Simulation summary

With Hartree-Fock, we obtain for tetragonal LiAgGa2Te4 [I-4, tetragonal] a unit-cell volume (16 atoms) of 534.3 Å³ and a volume per atom of 33.40 Å³.
Calculations on hexagonal InGaTeSe [P-6m2, hexagonal] with r2SCAN+rVV10 yield a unit-cell volume of 240.0 Å³ and a number of atoms in the cell of 8.
Calculations on HfPt2Ge3 [Pm] with PET-OMat-S (machine-learned potential) (remark: doubtful: it relaxed to a cell whose proportions differ from the given one's by over 8%) yield a unit-cell volume (Z = 1) of 117.2 Å³.
Calculations on cubic Fe7Co [Fm-3m, cubic] with MEAM (force field) yield a unit-cell volume (32 atoms) of 373.8 Å³.
Calculations on BaSrLi2P2 [P-3m1] with r2SCAN yield a unit-cell volume of 142.8 Å³ and a number of atoms in the cell of 6.
With r2SCAN, we obtain for tetragonal Ni2CuAl [I4/mmm, tetragonal] a unit-cell volume (Z = 2) of 90.00 Å³ and a volume per atom of 11.25 Å³.
Calculations on cubic Ag4Cu4BiSb3 [P-43m, cubic] with PBEsol yield a unit-cell volume of 231.9 Å³ and a number of formula units Z of 1.
Calculations on orthorhombic InAlP2 [Pmc21, orthorhombic] with PBEsol yield a unit-cell volume (8 atoms) of 181.9 Å³.
Calculations on Cs2RbRhF6 [R-3] with PBEsol yield a unit-cell volume (hexagonal axes, 30 atoms) of 582.5 Å³ and a volume per atom of 19.42 Å³.
With PBEsol, we obtain for tetragonal Au2AgSn2 [I41/amd, tetragonal] a unit-cell volume (20 atoms) of 434.9 Å³.
Calculations on CdGa7 [Fm-3m] with BLYP yield a unit-cell volume (Z = 4) of 703.6 Å³.
Calculations on NaBC [P63/mmc] with r2SCAN yield a unit-cell volume (Z = 4) of 113.5 Å³.
With r2SCAN+rVV10, we obtain for tetragonal K2CaI2Cl2 [I4/mmm, tetragonal] a unit-cell volume (Z = 2) of 498.0 Å³.
Calculations on tetragonal AlTaSiO6 [P42nm, tetragonal] with HSE06 yield a unit-cell volume of 169.0 Å³ and a number of atoms in the cell of 18.
With SevenNet-0 (machine-learned potential), we obtain for monoclinic CaFeNiSi2 [C2, monoclinic] a unit-cell volume (Z = 6) of 459.8 Å³.
With r2SCAN, we obtain for TaNi2Si2 [I4/mmm] a unit-cell volume of 126.5 Å³ and a number of formula units Z of 2.
Calculations on trigonal Mg8AlO [P3m1, trigonal] with r2SCAN yield a unit-cell volume of 190.4 Å³ and a number of atoms in the cell of 10.
With PET-OMat-S (machine-learned potential), we obtain for monoclinic SrMg5Se6 [C2/m, monoclinic] a unit-cell volume of 543.2 Å³, a number of formula units Z of 2 and a volume per atom of 22.64 Å³.
With PBE, we obtain for rhombohedral In4Al4As3PSb4 [R3m, rhombohedral] a unit-cell volume (hexagonal axes, 48 atoms) of 1414 Å³.
Calculations on tetragonal Y5CoPd4 [P4/mmm, tetragonal] with PBEsol yield a unit-cell volume of 202.4 Å³ and a number of formula units Z of 1.
With r2SCAN+rVV10, we obtain for triclinic SbTeS [P-1, triclinic] a unit-cell volume (Z = 2) of 175.7 Å³.
Calculations on w-BN [P63mc, hexagonal] with PBE+D3(BJ) yield a unit-cell volume of 23.54 Å³ and a number of formula units Z of 2.
Calculations on CoPd4Zn [P4/mmm] with PET-OMat-S (machine-learned potential) yield a unit-cell volume of 86.19 Å³ and a number of atoms in the cell of 6.
With LDA, we obtain for tetragonal CrSe [P4/nmm, tetragonal] a unit-cell volume (Z = 2) of 70.16 Å³.